{"formula": "Ni4TiAl3", "sg": "#229", "xc": "PET-OMat-S (machine-learned potential)", "volume of the unit cell (16 atoms) [Å³]": 199.1}
{"formula": "Mg2SnGeAs4", "sg": "#82", "xc": "DFT (PBEsol)", "volume of the unit cell [Å³]": 416.8, "number of formula units Z": 2, "volume per atom [Å³]": 26.05}
{"formula": "RhAlI6", "sg": "#5", "xc": "r2SCAN+D3(BJ)", "unit cell volume [Å³]": 546.2, "number of atoms in the cell": 16}
{"formula": "Ge2ZrTiO6", "sg": "#99", "xc": "MACE-MPA-0 (machine-learned potential)", "unit-cell volume [Å³]": 138.2, "number of formula units Z": 1}
{"formula": "ScIr3B2", "sg": "#191", "xc": "r2SCAN meta-GGA", "unit cell volume (6 atoms) [Å³]": 77.10, "volume per atom [Å³]": 12.85}
{"formula": "Ca3SiO5", "sg": "I4/mcm", "xc": "DFT (PBEsol)", "cell volume V (36 atoms) [Å³]": 435.5}
{"formula": "Au2SnSb", "sg": "#166", "xc": "DFT (PBEsol)", "cell volume V (hexagonal axes, 12 atoms) [Å³]": 270.6}
{"formula": "LiCuIn2F8", "sg": "#12", "xc": "PET-MAD-S 1.6 (machine-learned potential)", "remark": "doubtful", "unit cell volume (Z = 2) [Å³]": 309.6}
{"formula": "V3RhIr2", "sg": "#123", "xc": "r2SCAN meta-GGA", "volume of the unit cell (6 atoms) [Å³]": 82.02, "volume per atom [Å³]": 13.67}
{"formula": "Sc2SeO", "sg": "#166", "xc": "AM05", "unit-cell volume (hexagonal axes, 12 atoms) [Å³]": 179.5}
{"formula": "Be3PbS2Se2", "sg": "#160", "xc": "DFT (PBEsol)", "unit cell volume (hexagonal axes) [Å³]": 454.7, "number of atoms in the cell": 24}
{"formula": "CsMgBr3", "sg": "P63/mmc", "xc": "r2SCAN+rVV10", "cell volume [Å³]": 318.3, "number of atoms in the cell": 10}
{"formula": "Ta4WSe10", "sg": "#160", "xc": "rVV10", "conventional cell volume (hexagonal axes) [Å³]": 1013, "number of atoms in the cell": 45, "volume per atom [Å³]": 22.52}
{"formula": "CsK3Cl4", "sg": "Cmmm", "xc": "HISS+SOC", "volume of the unit cell [Å³]": 548.8, "number of formula units Z": 2}
{"formula": "In4Al2P3As3", "sg": "#146", "xc": "r2SCAN meta-GGA", "unit-cell volume (hexagonal axes) [Å³]": 903.8, "number of atoms in the cell": 36, "volume per atom [Å³]": 25.11}
{"formula": "NiO2F2", "sg": "#2", "xc": "rVV10", "conventional cell volume [Å³]": 114.0, "number of formula units Z": 2}
{"formula": "Mg2CdZnO4", "sg": "C2/m", "xc": "MACE-MPA-0 (machine-learned potential)", "cell volume V [Å³]": 517.0, "number of formula units Z": 6}
{"formula": "Hg7S2Te5", "sg": "#160", "xc": "MACE-MPA-0 (machine-learned potential)", "unit-cell volume (hexagonal axes) [Å³]": 1440, "number of formula units Z": 3}
{"formula": "Bi2OTe2", "sg": "Cmc21", "xc": "r2SCAN meta-GGA", "conventional cell volume (20 atoms) [Å³]": 596.3}
{"formula": "HgIn2Se4", "sg": "#111", "xc": "PET-OMat-S (machine-learned potential)", "cell volume V (7 atoms) [Å³]": 214.0}
{"formula": "LaCuSi", "sg": "#194", "xc": "r2SCAN meta-GGA", "unit cell volume (6 atoms) [Å³]": 128.8, "volume per atom [Å³]": 21.47}
{"formula": "Cs2Au", "sg": "#139", "xc": "r2SCAN meta-GGA", "volume of the conventional unit cell [Å³]": 358.6, "number of formula units Z": 2}
{"formula": "SnGe2SiTe2S6", "sg": "#1", "xc": "MACE-MPA-0+D3(BJ) (machine-learned potential)", "unit cell volume (12 atoms) [Å³]": 316.7, "volume per atom [Å³]": 26.39}
{"formula": "Mo6AlSi", "sg": "#200", "xc": "PET-MAD-S 1.6 (machine-learned potential)", "cell volume (Z = 1) [Å³]": 119.3}
{"formula": "TiSi2C3", "sg": "#186", "xc": "DFT (PBEsol)", "conventional cell volume (Z = 2) [Å³]": 134.0}
{"formula": "Nb4C3", "sg": "R-3m", "xc": "DFT-LDA", "conventional cell volume (hexagonal axes) [Å³]": 252.6, "number of formula units Z": 3, "volume per atom [Å³]": 12.03}
{"formula": "Ga2GeSe", "sg": "#115", "xc": "HSE06 hybrid DFT", "cell volume [Å³]": 96.24, "number of formula units Z": 1, "volume per atom [Å³]": 24.06}
{"formula": "ordered SmSe0.25S0.75", "sg": "#12", "xc": "r2SCAN meta-GGA", "unit cell volume [Å³]": 374.9, "number of atoms in the cell": 16}
{"formula": "Si5Ge2CSn2", "sg": "#8", "xc": "MACE-MPA-0 (machine-learned potential)", "cell volume (Z = 2) [Å³]": 424.4}
{"formula": "SrCaRu2Ge2", "sg": "#99", "xc": "r2SCAN meta-GGA", "cell volume [Å³]": 131.8, "number of formula units Z": 1}
{"formula": "CsH2PO4", "sg": "#11", "xc": "MACE-MPA-0 (machine-learned potential)", "volume of the unit cell (Z = 2) [Å³]": 246.1}
{"formula": "ordered Ga0.5Al0.5P", "sg": "#156", "xc": "DFT (PBE)", "unit-cell volume [Å³]": 84.47, "number of atoms in the cell": 4}